First-principles data

## cubic pyrochlore Ca$_2$O$_7$Ta$_2$
r2SCAN+D3(BJ)-ATM results
calculated band gap: 2.79 eV

## hexagonal B$_2$Nb, P at the B position ($\mathrm{P_{B}}$), 1 in 16
HSE12s results
density of states within about 0.4 eV of the Fermi level: 0.329 states/eV per atom

## F$_{12}$K$_2$RhZn$_3$ [C2/m]
r²SCAN results
formation energy: -2.45 eV per atom

## CoIr$_3$ [Pm$\bar{3}$m], -1.2% biaxial strain in the (001) plane
GGA-PBEsol results
volume: 13.0 Å³ per atom

## Ag$_2$GdYb [Fm$\bar{3}$m], 155Gd Mössbauer spectrum
r²SCAN results
isomer shift against a source in SmPd3 (Gd): 0.22 mm/s
quadrupole coupling (Gd): -0.20 mm/s
field gradient Vzz (Gd): -0.45 ×10²¹ V/m²
field gradient's asymmetry (Gd): 0.00

## Ca$_2$O$_7$Rh$_2$ [Fd$\bar{3}$m]
r²SCAN results
shear modulus: 80.0 GPa
Young's modulus: 206 GPa
Poisson ratio: 0.29
density: 5.02 g/cm³
hydrostatic bulk modulus: 162 GPa
universal anisotropy index: 0.15

## film of Fm$\bar{3}$m TaN(100) on Fd$\bar{3}$m Si(100)
r2SCAN+rVV10 results
shortest distance across: 1.82 Å
interface dipole: -1.61 eV

## TaCoSi [Pnma], (101) surface, no spin
r²SCAN results
surface energy: 3.05 J/m²

## Ba$_2$F$_{11}$KV$_2$ [C2/m]
HSE results
calculated least direct gap: 3.67 eV

## Ba$_2$CoCu$_2$O$_2$S$_2$ [I4/mmm]
r²SCAN results
bulk over shear modulus: 1.98
longitudinal sound speed: 4.89 km/s
transverse sound speed: 2.68 km/s
mean sound speed: 2.99 km/s
Debye temperature: 345 K
minimum lattice thermal conductivity: 0.85 W/(m K)

## P6$_3$/mmc Ti$_2$AlC(0001)/I$\bar{4}$ BAsO$_4$(100) interface
r2SCAN+rVV10 with HSE06 band edges results
remark: this method failed a lab check: a barrier's change between two metals on one substrate
electron barrier: 1.83 eV
hole barrier: 4.91 eV

## Te$_5$Tm [Cmcm]
rev-vdW-DF2 results
remark: 4f moments left out
net magnetic moment: 0.00 μB per atom

## Na$_6$P$_4$W [P6$_3$mc], electrons
HSE06 with spin–orbit coupling results
highest power factor over relaxation time (300 K): 10 ×10¹⁰ W/(m K² s)
highest power factor over relaxation time (600 K): 18 ×10¹⁰ W/(m K² s)
highest power factor over relaxation time (900 K): 21 ×10¹⁰ W/(m K² s)

## Co$_2$O$_4$Rb$_5$ [P$\bar{1}$]
r²SCAN results
gap slope with pressure: -30.5 meV/GPa
calculated gap slope with log volume: 0.82 eV
calculated least direct gap slope with log volume: 0.75 eV
log moment slope with log volume: 0.17
hydrostatic bulk modulus: 27.0 GPa

## C$_2$HfTa$_3$ [P$\bar{3}$m1], Sc at the Hf position ($\mathrm{Sc_{Hf}}$), 1 in 6
r²SCAN results
density of states within about 0.4 eV of the Fermi level: 0.499 states/eV per atom

## InP(110), 18.7 Å film
HSE12s results
surface ionization energy: 5.63 eV
experimental value: surface ionisation energy = 5.69 eV ((110) face, photothreshold)

## Ru2PdSi2 [P4/mbm]
SevenNet-0 (machine-learned potential) results
volume: 13.6 Å³ per atom

## Ba$_2$Cu$_2$Ga [Immm]
r²SCAN results
plasma frequency: 3.28 eV
rms Fermi velocity: 3.78 ×10⁵ m/s
resistivity times mean free path: 18.5 ×10⁻¹⁶ Ω m²
lowest plasma frequency: 2.62 eV
highest plasma frequency: 3.98 eV
resistivity times mean free path along best axis: 13.8 ×10⁻¹⁶ Ω m²

## YMn4Al8 [I4/mmm]
PBEsol+DMFT at 600 K with a fixed double counting results
magnetic ions' share of the states at the poorer edge of the gap by DMFT, taken as 0 if there is no gap or a wide band sets it: 0.00 %
mean lasting moment of the Mn atoms by DMFT: 1.84 μB

## CoAsS [Pca21], Te substituting for As, 1 in 8
LDA results
remark: doubtful: the moment doesn't fit the electron count, so bands are partly filled on this k-mesh
net spin moment of the cell: 0.627 μB
largest spin moment on one atom: 0.095 μB

## AlAu$_4$Zn$_3$ [I4/mmm]
r²SCAN results
mean Bader basin volume (Au): 21.2 Å³
mean Bader basin volume (Zn): 11.3 Å³
mean Bader basin volume (Al): 6.9 Å³

## C$_6$H$_4$ClNO$_2$ [P1], at 1 GPa
rVV10 results
remark: without LO-TO splitting
highest zone-center phonon frequency: 3144 cm⁻¹

## BaLa2Nb2WO12 [C2/c]
r²SCAN results
net magnetic moment: 0.00 μB per atom

## B$_3$Ca$_4$LaO$_{10}$ [Cm], N at the O position ($\mathrm{N_{O}}$), site 4b at 0.32 0.27 0.95, in the growth that favours it most
r2SCAN with HSE06 band edges results
formation energy with Fermi level at valence band top (charge +2): 1.88 eV
formation energy with Fermi level at valence band top (charge +1): 1.44 eV
formation energy with Fermi level at valence band top (charge 0): 2.16 eV
formation energy with Fermi level at valence band top (charge -1): 4.68 eV

## Bi$_3$Sn$_3$Zr$_{10}$ [P$\bar{6}$2m]
r²SCAN results
states at Fermi level with spin-orbit coupling: 0.61 per eV per atom

## Al$_6$AsSb$_5$ [Cm], neutral Sb monovacancy ($\mathrm{V_{Sb}}$) (site 3 of 5), 48-atom cell, from the pure elements
LDA results
remark: doubtful: it includes the strain energy of another functional's geometry
formation energy: 3.59 eV

## Cs2Rb3CuSb2 [R-3m]
r2SCAN+rVV10 results
field gradient Vzz (Cs): 6.93 ×10²¹ V/m²
field gradient's asymmetry (Cs): 0.00
quadrupole coupling size (Cs): 0.575 MHz
highest NQR line (Cs): 0.123 MHz
field gradient Vzz (Cu): -8.93 ×10²¹ V/m²
field gradient's asymmetry (Cu): 0.00

## BaNd2NiO5 [Immm]
r2SCAN+U results
shear modulus: 63.1 GPa
Young's modulus: 163 GPa
Poisson ratio: 0.29
density: 7.00 g/cm³
hydrostatic bulk modulus: 131 GPa
universal anisotropy index: 0.68

## CeRhSn [P-62m]
r²SCAN results
volume: 21.9 Å³ per atom

## As$_2$O$_7$Ti [C2/c], As-on-Ti antisite defect ($\mathrm{As_{Ti}}$)
r2SCAN with HSE06 band edges results
remark: further charges may be stable
zero phonon line (hole capture at charge -1): 3.18 eV
relaxation energy (hole capture at charge -1): 0.94 eV
mean phonon energy (hole capture at charge -1): 79 meV
lower bound on the Huang Rhys factor (hole capture at charge -1): 12.0
classical barrier to nonradiative capture (hole capture at charge -1): 1.33 eV
emission peak if radiative (hole capture at charge -1): 2.24 eV

## NiPtZr$_2$ [Amm2]
r²SCAN results
elastic constant (C11): 237 GPa
elastic constant (C12): 148 GPa
elastic constant (C13): 129 GPa
elastic constant (C22): 206 GPa
elastic constant (C23): 115 GPa
elastic constant (C33): 249 GPa

## double perovskite Ba$_2$O$_6$SbY, Ba monovacancy ($\mathrm{V_{Ba}}$)
r2SCAN with HSE06 band edges results
remark: further charges may be stable
zero phonon line (electron capture at charge -1): 4.93 eV
relaxation energy (electron capture at charge -1): 0.99 eV
mean phonon energy (electron capture at charge -1): 51 meV
lower bound on the Huang Rhys factor (electron capture at charge -1): 19.3
classical barrier to nonradiative capture (electron capture at charge -1): 3.94 eV
emission peak if radiative (electron capture at charge -1): 3.94 eV